Calculations on Hf₂Li₂Se₆U (C2/m, no. 12) with DFT-r2SCAN yield a N_6d(E_F) of U in states/(eV·U atom) of 0.58, a N_5f(E_F) of U in states/(eV·U atom) of 0.30, a N_5d(E_F) of Hf in states/(eV·Hf atom) of 0.87 and a N_4p(E_F) of Se in states/(eV·Se atom) of 0.076.
With DFT-r2SCAN, we obtain for beta-magnesium silver antimonide a N_4d(E_F) of Ag in states/(eV·Ag atom) of 0.025, a N_5s(E_F) of Sb in states/(eV·Sb atom) of 0.011 and a N_5p(E_F) of Sb in states/(eV·Sb atom) of 0.15.
With DFT-r2SCAN, we obtain for FePtRh₄ (P4/mmm, no. 123) a N_3d(E_F) of Fe in states/(eV·Fe atom) of 0.42, a N_4d(E_F) of Rh in states/(eV·Rh atom) of 1.17 and a N_5d(E_F) of Pt in states/(eV·Pt atom) of 0.89.
With DFT-r2SCAN, we obtain for CuSSc₃ (Cmcm, no. 63) a N_3d(E_F) of Sc in states/(eV·Sc atom) of 0.76, a N_3d(E_F) of Cu in states/(eV·Cu atom) of 0.075 and a N_3p(E_F) of S in states/(eV·S atom) of 0.032.
With DFT-r2SCAN, we obtain for Co₃Si₂Y (Imma, no. 74) a N_4d(E_F) of Y in states/(eV·Y atom) of 0.18, a N_3d(E_F) of Co in states/(eV·Co atom) of 0.35 and a N_3p(E_F) of Si in states/(eV·Si atom) of 0.11.
With DFT-r2SCAN, we obtain for AlSnV₆ (Pm3̄, no. 200) a N_3d(E_F) of V in states/(eV·V atom) of 0.90, a N_3p(E_F) of Al in states/(eV·Al atom) of 0.28, a N_5s(E_F) of Sn in states/(eV·Sn atom) of 0.023 and a N_5p(E_F) of Sn in states/(eV·Sn atom) of 0.18.
With DFT-r2SCAN, we obtain for Ge₃Rh₂Y₃ (Cmcm, no. 63) a N_4d(E_F) of Y in states/(eV·Y atom) of 0.41, a N_4d(E_F) of Rh in states/(eV·Rh atom) of 0.48, a N_4s(E_F) of Ge in states/(eV·Ge atom) of 0.015 and a N_4p(E_F) of Ge in states/(eV·Ge atom) of 0.30.
With DFT-r2SCAN, we obtain for FeIr₂Pt (P2/m, no. 10) a N_3d(E_F) of Fe in states/(eV·Fe atom) of 0.60, a N_5d(E_F) of Ir in states/(eV·Ir atom) of 0.77 and a N_5d(E_F) of Pt in states/(eV·Pt atom) of 0.46.
With DFT-r2SCAN, we obtain for skutterudite LaOs₄P₁₂ a N_5d(E_F) of La in states/(eV·La atom) of 0.098, a N_4f(E_F) of La in states/(eV·La atom) of 0.17, a N_5d(E_F) of Os in states/(eV·Os atom) of 0.35 and a N_3p(E_F) of P in states/(eV·P atom) of 0.24.
With DFT-r2SCAN, we obtain for LiScAgIn (F-43m) a N_3d(E_F) of Sc in states/(eV·Sc atom) of 0.43, a N_4d(E_F) of Ag in states/(eV·Ag atom) of 0.019, a N_5s(E_F) of In in states/(eV·In atom) of 0.002 and a N_5p(E_F) of In in states/(eV·In atom) of 0.063.
With DFT-r2SCAN, we obtain for Rh4SnSi3 (Pm) a N_4d(E_F) of Rh in states/(eV·Rh atom) of 0.52, a N_5s(E_F) of Sn in states/(eV·Sn atom) of 0.056, a N_5p(E_F) of Sn in states/(eV·Sn atom) of 0.31 and a N_3p(E_F) of Si in states/(eV·Si atom) of 0.25.
Calculations on Ca₈CuMg₂ (C2/m, no. 12) with DFT-r2SCAN yield a N_3d(E_F) of Ca in states/(eV·Ca atom) of 0.96 and a N_3d(E_F) of Cu in states/(eV·Cu atom) of 0.052.
With DFT-r2SCAN, we obtain for Ca₄Mg (C2/m, no. 12) a N_3d(E_F) of Ca in states/(eV·Ca atom) of 0.83.
With DFT-r2SCAN, we obtain for La2Ir9B6 (P6/mmm) a N_5d(E_F) of La in states/(eV·La atom) of 0.35, a N_4f(E_F) of La in states/(eV·La atom) of 0.041, a N_5d(E_F) of Ir in states/(eV·Ir atom) of 0.18 and a N_2p(E_F) of B in states/(eV·B atom) of 0.12.
Calculations on Cu₁₀LaMg (Pmmm, no. 47) with DFT-r2SCAN yield a N_5d(E_F) of La in states/(eV·La atom) of 1.00, a N_4f(E_F) of La in states/(eV·La atom) of 0.093 and a N_3d(E_F) of Cu in states/(eV·Cu atom) of 0.10.
Calculations on As₆La₅Sr (C2/m, no. 12) with r2SCAN+rVV10 yield a N_4d(E_F) of Sr in states/(eV·Sr atom) of 0.21, a N_5d(E_F) of La in states/(eV·La atom) of 0.16, a N_4f(E_F) of La in states/(eV·La atom) of 0.12, a N_4s(E_F) of As in states/(eV·As atom) of 0.002 and a N_4p(E_F) of As in states/(eV·As atom) of 0.84.
With DFT-r2SCAN, we obtain for Ba₂O₅Sb (Pnma, no. 62) a N_5d(E_F) of Ba in states/(eV·Ba atom) of 0.053, a N_5s(E_F) of Sb in states/(eV·Sb atom) of 0.001, a N_5p(E_F) of Sb in states/(eV·Sb atom) of 0.006 and a N_2p(E_F) of O in states/(eV·O atom) of 0.71.
With DFT-r2SCAN, we obtain for Sr2NiPt3Si4 (P-4m2) a N_4d(E_F) of Sr in states/(eV·Sr atom) of 0.44, a N_3d(E_F) of Ni in states/(eV·Ni atom) of 0.68, a N_5d(E_F) of Pt in states/(eV·Pt atom) of 0.26 and a N_3p(E_F) of Si in states/(eV·Si atom) of 0.42.
With DFT-r2SCAN, we obtain for CaPd₄ (I4/m, no. 87) a N_3d(E_F) of Ca in states/(eV·Ca atom) of 0.047 and a N_4d(E_F) of Pd in states/(eV·Pd atom) of 0.37.
Calculations on Nb2V3B6 (Cmmm) with DFT-r2SCAN yield a N_4d(E_F) of Nb in states/(eV·Nb atom) of 0.39, a N_3d(E_F) of V in states/(eV·V atom) of 0.83 and a N_2p(E_F) of B in states/(eV·B atom) of 0.053.
Calculations on In₆MgSc₅ (Immm, no. 71) with DFT-r2SCAN yield a N_3d(E_F) of Sc in states/(eV·Sc atom) of 0.81, a N_5s(E_F) of In in states/(eV·In atom) of 0.028 and a N_5p(E_F) of In in states/(eV·In atom) of 0.21.
Calculations on Au₃Ca₂ (P4/mbm, no. 127) with DFT-r2SCAN yield a N_3d(E_F) of Ca in states/(eV·Ca atom) of 0.28 and a N_5d(E_F) of Au in states/(eV·Au atom) of 0.036.
With DFT-r2SCAN, we obtain for MgPtZn2 (Fm-3m) a N_5d(E_F) of Pt in states/(eV·Pt atom) of 0.18 and a N_3d(E_F) of Zn in states/(eV·Zn atom) of 0.006.
With DFT-r2SCAN, we obtain for C₄CoY₂ (Ibam, no. 72) a N_4d(E_F) of Y in states/(eV·Y atom) of 0.24, a N_3d(E_F) of Co in states/(eV·Co atom) of 0.58 and a N_2p(E_F) of C in states/(eV·C atom) of 0.078.
With r2SCAN+rVV10, we obtain for As₃GeLa₈Te₄ (R3̄m, no. 166) a N_5d(E_F) of La in states/(eV·La atom) of 0.63, a N_4f(E_F) of La in states/(eV·La atom) of 0.088, a N_4s(E_F) of Ge in states/(eV·Ge atom) of 0.002, a N_4p(E_F) of Ge in states/(eV·Ge atom) of 0.12, a N_4s(E_F) of As in states/(eV·As atom) of 0.002 and a N_4p(E_F) of As in states/(eV·As atom) of 0.062.
With DFT-r2SCAN, we obtain for AgAu₆Sn (Amm2, no. 38) a N_4d(E_F) of Ag in states/(eV·Ag atom) of 0.053, a N_5d(E_F) of Au in states/(eV·Au atom) of 0.092, a N_5s(E_F) of Sn in states/(eV·Sn atom) of 0.12 and a N_5p(E_F) of Sn in states/(eV·Sn atom) of 0.50.
Calculations on Ag₆F₁₂Ni (R3̄, no. 148) with r2SCAN+U yield a N_4d(E_F) of Ag in states/(eV·Ag atom) of 0.73, a N_3d(E_F) of Ni in states/(eV·Ni atom) of 0.11 and a N_2p(E_F) of F in states/(eV·F atom) of 0.18.
With r2SCAN+rVV10, we obtain for Ca4BiAs2 (I-42d) a N_3d(E_F) of Ca in states/(eV·Ca atom) of 0.28, a N_6s(E_F) of Bi in states/(eV·Bi atom) of 0.005, a N_6p(E_F) of Bi in states/(eV·Bi atom) of 1.57, a N_4s(E_F) of As in states/(eV·As atom) of 0.006 and a N_4p(E_F) of As in states/(eV·As atom) of 0.95.
With DFT-r2SCAN, we obtain for Cr₂IrRu₅ (Amm2, no. 38) a N_3d(E_F) of Cr in states/(eV·Cr atom) of 0.51, a N_4d(E_F) of Ru in states/(eV·Ru atom) of 0.53 and a N_5d(E_F) of Ir in states/(eV·Ir atom) of 0.36.
Calculations on Ga₂LiPt₂Th (P3̄m1, no. 164) with DFT-r2SCAN yield a N_6d(E_F) of Th in states/(eV·Th atom) of 0.79, a N_5f(E_F) of Th in states/(eV·Th atom) of 0.22, a N_5d(E_F) of Pt in states/(eV·Pt atom) of 0.24, a N_4s(E_F) of Ga in states/(eV·Ga atom) of 0.041 and a N_4p(E_F) of Ga in states/(eV·Ga atom) of 0.58.
With DFT-r2SCAN, we obtain for Ru₅V₃ (Pbam, no. 55) a N_3d(E_F) of V in states/(eV·V atom) of 0.31 and a N_4d(E_F) of Ru in states/(eV·Ru atom) of 0.33.
With DFT-r2SCAN, we obtain for CuIn₃Ir₂La₃ (P6̄2m, no. 189) a N_5d(E_F) of La in states/(eV·La atom) of 0.66, a N_4f(E_F) of La in states/(eV·La atom) of 0.10, a N_5d(E_F) of Ir in states/(eV·Ir atom) of 0.42, a N_3d(E_F) of Cu in states/(eV·Cu atom) of 0.10, a N_5s(E_F) of In in states/(eV·In atom) of 0.043 and a N_5p(E_F) of In in states/(eV·In atom) of 0.63.